| compound | space group | theory | result |
|---|---|---|---|
| tetragonal Mg2Ca2GeSi | P4mm, #99 | r2SCAN | quadrupole coupling size (Ge) 17.7 MHz; highest NQR line (Ge) 2.94 MHz; field gradient Vzz (Si) 1.12 ×10²¹ V/m²; field gradient's asymmetry (Si) 0.00 |
| triclinic UK2As2Se6 | P-1, #2 | r2SCAN+rVV10 | quadrupole coupling size (As) 77.2 MHz; highest NQR line (As) 39.0 MHz |
| SrCuAu4Sn2 | R-3m | r2SCAN | quadrupole coupling size (Cu) 7.40 MHz; highest NQR line (Cu) 3.70 MHz; field gradient Vzz (Sn) 3.73 ×10²¹ V/m²; field gradient's asymmetry (Sn) 0.00 |
| rhombohedral KLaS2 (potassium lanthanum sulfide) | R-3m, #166 | r2SCAN+rVV10 | quadrupole coupling size (La) 28.7 MHz; highest NQR line (La) 6.15 MHz; field gradient Vzz (S) 0.31 ×10²¹ V/m²; field gradient's asymmetry (S) 0.00; quadrupole coupling size (S) 0.526 MHz; highest NQR line (S) 0.263 MHz |